r2SCAN meta-GGA gives ScAgAl (P-6m2) an interband ε2 (0.5 eV) of 11, an interband ε2 (0.75 eV) of 5.8, an interband ε2 (1 eV) of 22, an interband ε2 (1.25 eV) of 44, an interband ε2 (1.5 eV) of 23 and an interband ε2 (2 eV) of 12.
r2SCAN meta-GGA predicts that NbVAl6 (P4/mmm) has an interband ε2 (3 eV) of 24 and an interband ε2 (5 eV) of 18.
r2SCAN meta-GGA predicts that Ba2MgPd4Ge3 (P-4m2) has an interband ε2 (0.5 eV) of 70, an interband ε2 (0.75 eV) of 45, an interband ε2 (1 eV) of 25, an interband ε2 (1.25 eV) of 20, an interband ε2 (1.5 eV) of 17 and an interband ε2 (2 eV) of 10.
r2SCAN meta-GGA gives tungsten diarsenide (WAs2) (Cmc21) an interband ε2 (3 eV) of 17 and an interband ε2 (5 eV) of 18.
r2SCAN meta-GGA gives ZrPd7Al2 (I4/mmm) an interband ε2 (3 eV) of 14 and an interband ε2 (5 eV) of 7.3.
r2SCAN meta-GGA predicts that YNiPt (Imma) has an interband ε2 (3 eV) of 13 and an interband ε2 (5 eV) of 7.0.
r2SCAN+rVV10 gives K2CaInSb2 (Ibam) an interband ε2 (3 eV) of 9.1 and an interband ε2 (5 eV) of 4.6.
r2SCAN meta-GGA gives discandium carbide (Sc2C) (Cmcm) an interband ε2 (3 eV) of 8.3 and an interband ε2 (5 eV) of 7.0.
r2SCAN meta-GGA predicts that MgZn2-type ZrRe2 has an interband ε2 (0.5 eV) of 72, an interband ε2 (0.75 eV) of 50, an interband ε2 (1 eV) of 38, an interband ε2 (1.25 eV) of 37, an interband ε2 (1.5 eV) of 40 and an interband ε2 (2 eV) of 35.
r2SCAN meta-GGA predicts that ordered CaIn0.75Ga0.25 (P4/mmm) has an interband ε2 (0.5 eV) of 9.6, an interband ε2 (0.75 eV) of 9.7, an interband ε2 (1 eV) of 12, an interband ε2 (1.25 eV) of 17, an interband ε2 (1.5 eV) of 20 and an interband ε2 (2 eV) of 10.
r2SCAN meta-GGA gives CuAuSi (Fmmm) an interband ε2 (3 eV) of 14 and an interband ε2 (5 eV) of 7.0.
r2SCAN+rVV10 predicts that BaGaBi2 (P4/mmm) has an interband ε2 (0.5 eV) of 58, an interband ε2 (0.75 eV) of 56, an interband ε2 (1 eV) of 33, an interband ε2 (1.25 eV) of 29, an interband ε2 (1.5 eV) of 29 and an interband ε2 (2 eV) of 19.
r2SCAN meta-GGA gives TiV2 (P63/mmc) an interband ε2 (3 eV) of 21 and an interband ε2 (5 eV) of 7.9.
r2SCAN meta-GGA gives LaIrPtGe2 (P4/nmm) an interband ε2 (3 eV) of 11 and an interband ε2 (5 eV) of 9.7.
r2SCAN meta-GGA gives Ca5AgGa2 (I4/mcm) an interband ε2 (3 eV) of 2.8 and an interband ε2 (5 eV) of 4.9.
r2SCAN meta-GGA gives Mg6NiAg5 (Immm) an interband ε2 (0.5 eV) of 49, an interband ε2 (0.75 eV) of 27, an interband ε2 (1 eV) of 13, an interband ε2 (1.25 eV) of 11, an interband ε2 (1.5 eV) of 14 and an interband ε2 (2 eV) of 17.